Simulation summary

- Ti2Te (space group P6_3/mmc, no. 194): AM05 density of states within about 0.2 eV of the Fermi level 0.658 states/eV per atom, shear modulus (Hill average) 60.11 GPa, Young's modulus (Hill average) 150.9 GPa, elastic constant C11 153.7 GPa, elastic constant C12 60.32 GPa, elastic constant C13 73.63 GPa
- Y3Mg3Pt2Cu (space group P-62m, no. 189): r²SCAN resistivity at 300 K 36.0 μΩ cm
- NaTaOCl4 (space group C2, no. 5): HSE06+D3(BJ) (remark: without LO-TO splitting) top optical phonon 559 cm⁻¹
- Ba3LaAl8 (space group R3m, no. 160): r²SCAN (remark: metallic, and in good metals electrons carry most of the heat) bulk over shear modulus 1.35, longitudinal sound speed 4.81 km/s, transverse sound speed 2.94 km/s, mean sound speed 3.25 km/s, Debye temperature 332 K, minimum lattice thermal conductivity 0.70 W/(m K)